Simulation summary

With r2SCAN meta-GGA, we obtain for Sc3GaS (space group Pnma) a Sc 3d projected DOS at the Fermi level (states/eV per Sc atom) of 0.69, a Ga 4s projected DOS at the Fermi level (states/eV per Ga atom) of 0.007, a Ga 4p projected DOS at the Fermi level (states/eV per Ga atom) of 0.18 and a S 3p projected DOS at the Fermi level (states/eV per S atom) of 0.026.
With HSE06 + SOC, we obtain for BiGeTe₃ (space group C2/m) a ratio of electrical conductivity to relaxation time at 300 K without doping of 6.2 ×10¹⁸ per Ω m s, a ratio of electrical conductivity to relaxation time at 600 K without doping of 17 ×10¹⁸ per Ω m s and a ratio of electrical conductivity to relaxation time at 900 K without doping of 28 ×10¹⁸ per Ω m s.
With derived from r2SCAN, and from the RPA on the lowest face (on RPBE's orbitals, with r2SCAN's relaxation), we obtain for Sr₂Rh₂Zn (space group Immm) a shear modulus × atomic spacing / surface energy (RPA) of 8.4.
Calculations on the Ba/Ga₂AsP(001) interface with r2SCAN meta-GGA yield an energy per unit interface area of -1.76 J/m2.
Calculations on a film of BeSe(110) on GdAlO₃(110), fit 3 with r2SCAN+rVV10 yield a work of separation (WoS) of 1.17 J/m2, a shortest film–substrate distance of 1.54 angstrom and a dipole potential step across the interface of 1.55 eV.
With v2-sregTM, we obtain for BaMgZn (space group P4/nmm) (fixed BaMgAu cell) a calculated bandgap energy of 0.00 eV.
Calculations on NaZn₂InTe₄ (space group I4̄2m) with DD-r2SCANH with spin-orbit coupling yield a calculated bandgap energy of 1.94 eV.
Calculations on CrNbF₆ (space group P1̄) (evaluated at temperature T = 300 K) with r2SCAN+U yield a cubic force at classical thermal amplitudes (% of harmonic) of 22, a percentage share of four-phonon interactions in the scattering of heat-conducting phonons of 25 and a wave-like tunneling share of κL in percent of 15.
With r2SCAN+rVV10, we obtain for melt-quenched amorphous Zr₂₈.₄Ba₉.₅O₅₄.₁N₈.₁ (remark: a learned potential made the glass) a site-averaged Ba Born charge of 2.84 e, a site-averaged N Born charge of -3.13 e, a site-averaged O Born charge of -2.56 e and a site-averaged Zr Born charge of 4.82 e.
With HSE06 hybrid DFT, we obtain for ZnInAsTe (space group R3m) a calculated bandgap energy of 1.02 eV.
Calculations on the carbon-copper pair (C_{O}–Cuᵢ) in α-aluminum(III) oxide with r2SCAN meta-GGA (remark: C_O–Cu_i(+7) may not be converged; the host may rearrange around C_O–Cu_i(+7); a level of C_O–Cu_i may be missing) yield a metastable ε(+7/+6) − Ev of 0.19 eV.
With GAM, we obtain for CuHg2GaSe4 (space group I-4) a lowest zone-center optical phonon frequency (negative if imaginary) of 31.55 1/cm.
With r2SCAN meta-GGA, we obtain for La₂NiIr (space group P2₁/m) a closest Ni–Ir contact distance of 2.73 angstrom and a closest La–Ir contact distance of 2.93 angstrom.
With r2SCAN meta-GGA, we obtain for CsHB2P2O9 (space group P21/c) a r2SCAN gap without SOC of 6.76 eV.
Calculations on H substituting for N in Al6C3N2 (space group R-3m) (1 in 8) with DFT (PBEsol) yield an energy of substitution of 3.98 eV.
Calculations on Au5In (space group R32) with HSE06 hybrid DFT yield a bulk modulus B0 of 134 GPa.